Computed values

- C$_{4}$H$_{6}$N$_{2}$O$_{7}$SSr (P$\bar{1}$): DFT-r2SCAN r2SCAN gap without the coupling 3.42 eV
- MoWFe$_{2}$Ba$_{4}$O$_{12}$ (C2): r2SCAN+U rms displacement at 298 K (Ba, a) 0.080 Å, rms displacement at 298 K (Ba, b) 0.080 Å, rms displacement at 298 K (Ba, c) 0.080 Å, rms displacement at 298 K (Fe, a) 0.073 Å, rms displacement at 298 K (Fe, b) 0.070 Å, rms displacement at 298 K (Fe, c) 0.073 Å
- TaV5Mn6 (Cmmm): r2SCAN with spin–orbit coupling spin magnetisation 0.15 T
- Zn$_{3}$P$_{2}$O$_{8}$ (P$\bar{1}$): DFT-HSE06 computed band gap 5.28 eV
- CuY$_{3}$GeS$_{7}$ (P6$_{3}$), Y on the Cu site (Y$_\text{Cu}$), in the growth limit that most favours this defect: r2SCAN with HSE06 band edges (remark: further charges may be stable) formation energy with Fermi level at valence band top (charge +2) -0.41 eV, formation energy with Fermi level at valence band top (charge 0) 4.07 eV
- W$_{2}$CuHoO$_{8}$ (P2/c): DFT-r2SCAN mean Bader charge (Ho) 2.29 e, mean Bader charge (Cu) 0.95 e, mean Bader charge (W) 3.05 e, mean Bader charge (O) -1.17 e
- Si$_{0.61}$Al$_{0.15}$Mg$_{0.13}$B$_{0.11}$O$_{x}$N$_{y}$ glass (N/(N+O) = 0.61): r2SCAN+rVV10 (remark: a learned potential made the glass) mean Born charge (Al) 2.74 e, mean Born charge (B) 2.00 e, mean Born charge (Mg) 2.09 e, mean Born charge (N) -2.25 e, mean Born charge (O) -1.93 e, mean Born charge (Si) 3.16 e
- F-43m ZnSe(110) on P4/nmm ThOTe(001): r2SCAN+rVV10 work of separation 0.194 J/m², shortest distance across 3.60 Å, interface dipole 0.0264 eV
- TaAg$_{2}$KSe$_{4}$ (Ama2): r2SCAN+rVV10 field gradient Vzz (K) -0.93 ×10²¹ V/m², field gradient's asymmetry (K) 0.63, quadrupole coupling size (K) 1.36 MHz, highest NQR line (K) 0.722 MHz, field gradient Vzz (Ta) -4.51 ×10²¹ V/m², field gradient's asymmetry (Ta) 0.10
- Ca4ZrN4 (P-1), (133) surface, ending in Ca4ZrN4 over Ca4ZrN4, from the bulk band edges: DFT-r2SCAN surface ionization energy 2.75 eV
- Ti$_{2}$CaBaN$_{4}$ (P4mm): DFT-r2SCAN largest Pockels coefficient 1.21 pm/V, largest n3r 25.0 pm/V, largest n3r over the permittivity along the field 0.70 pm/V
- EuAgRb$_{2}$F$_{6}$ (P$\bar{1}$): DFT-r2SCAN volume 18.9 Å³/atom
- Ca(V$_{x}$Sc$_{1-x}$)$_{2}$O$_{4}$ (x = 0.875) (P2$_{1}$/c), randomly substituted solid solution: r2SCAN+U mixing energy 6.5 meV/atom, interaction parameter 0.207 eV per shared site, density 4.52 g/cm³, volume above Vegard's law 0.0 %
- Ga$_{2}$MgGeN$_{4}$ (I$\bar{4}$2m): PET-OMat-S (machine-learned potential) (remark: without LO-TO splitting) highest zone-center phonon frequency 680 cm-1
- Sn$_{2}$Au$_{2}$Sr (I4/mmm): DFT-r2SCAN interband ε2 (0.5 eV) 32, interband ε2 (0.75 eV) 29, interband ε2 (1 eV) 28, interband ε2 (1.25 eV) 23, interband ε2 (1.5 eV) 22, interband ε2 (2 eV) 7.5
- MgBr2·9H2O (C2/c): r2SCAN+rVV10 shifted to the HSE06 gap refractive index at long wavelengths 1.54, electronic permittivity 2.38, refractive index at 589 nm 1.56, birefringence at long wavelengths 0.033, birefringence at 589 nm 0.034, Abbe number 50
- Ni$_{4}$YSb$_{2}$ (P4$_{2}$/mnm): DFT-r2SCAN colour CIELAB (L*) 75, colour CIELAB (a*) 0.00, colour CIELAB (b*) 7, colour CIELAB (C*) 7
- Cu$_{2}$MgGeTe$_{3}$Se (Cm): PET-OMAD-S (machine-learned potential) shear modulus (Hill average) 18.48 GPa, Young's modulus (Hill average) 49.53 GPa, highest zone-centre vibration of the computed cell 270.0 cm⁻¹, energy of mixing from MgCu2GeSe4 and MgCu2GeTe4 in the I-42m structure 5.234 meV/atom, Poisson's ratio (Hill average) 0.340, longitudinal speed of sound in a polycrystal 3.765 km/s
- ZrLi$_{2}$F$_{6}$ (P$\bar{3}$1m), CB electrons: r2SCAN with spin–orbit coupling (remark: The electrons are so heavy that they may hop rather than move in bands, which the calculation assumes) Seebeck coefficient at 300 K (doping 1e+18 per cm³) -823 μV/K, Seebeck coefficient at 300 K (doping 1e+19 per cm³) -625 μV/K, Seebeck coefficient at 300 K (doping 1e+20 per cm³) -427 μV/K, Seebeck coefficient at 300 K (doping 1e+21 per cm³) -234 μV/K
- CsKPb2O3 (C2): DFT-PBEsol formation energy -1.26 eV/atom
- AgCu$_{7}$ (Pmmm): DFT-r2SCAN phonon-limited resistivity at 300 K 2.1 μΩ cm
- Bi$_{2}$B$_{8}$O$_{15}$ (P$\bar{1}$), (001) surface, O termination above BiB$_{2}$O$_{2}$: DFT-r2SCAN empty surface states below conduction bottom 0.75 eV, tensile surface stress averaged over directions -0.4 N/m
- LiSbO3 (Pnna): DFT-r2SCAN vibrational free energy (50 K) 74 meV/atom, vibrational free energy (100 K) 73 meV/atom, vibrational free energy (200 K) 66 meV/atom, vibrational free energy (298 K) 53 meV/atom, vibrational free energy (600 K) -23 meV/atom, vibrational free energy (1000 K) -178 meV/atom
- Ga$_{2}$SrSe$_{4}$ (Cccm): r2SCAN and r2SCAN+rVV10 highest polar longitudinal frequency 282 cm-1
- YCaSeS (P4mm), superlattice with 2/2 periodicity: MACE-MPA-0 (machine-learned potential) shear modulus (Hill average) 42.87 GPa, Young's modulus (Hill average) 106.1 GPa, Poisson's ratio (Hill average) 0.238, longitudinal speed of sound in a polycrystal 5.419 km/s, transverse speed of sound in a polycrystal 3.179 km/s, elastic Debye temperature 366.4 K
- CsSrGaS3 (Cmcm): DFT-HSE06 computed least direct gap 2.83 eV, computed band gap with spin-orbit coupling 2.82 eV
- VBa$_{2}$S$_{3}$F$_{2}$ (Pnma): DFT-r2SCAN energy above hull 0.0 meV/atom, cohesive energy 5.04 eV/atom, density 4.14 g/cm³
- Sn$_{2}$Cd$_{2}$AsP$_{3}$ (C2), substitutional In on the Cd site (In$_\text{Cd}$), in the growth limit that most favours this defect: r2SCAN+rVV10 with HSE06 band edges formation energy with Fermi level in mid gap -0.06 eV
- Hf$_{3}$B$_{2}$Bi (P6$_{3}$/mmc): DFT-r2SCAN unscreened plasma energy of free electrons 3.85 eV, least unscreened plasma energy over polarisations 2.65 eV, lowest plasmon 18.37 eV, plasmonic quality −ε1/ε2 at 633 nm 0.17, sunlight absorbed by an opaque piece 44 %, daylight through a 10 nm film 27 %
- SiO2 (P212121), -0.5% biaxial strain in the (001) plane: DFT-PBEsol longest distance from O to its first shell of neighbours 1.621 Å, strain normal to the (001) plane -0.057 %
- Ca$_{5}$SrS$_{6}$ (C2/m), substitutional Bi on the S site (Bi$_\text{S}$) (site 1 of 2), sublattice concentration 1/18: DFT-r2SCAN substitution energy 5.00 eV
- Au$_{2}$Ca$_{3}$Ba (C2/m): DFT-r2SCAN elastic constant (C46) -0.8 GPa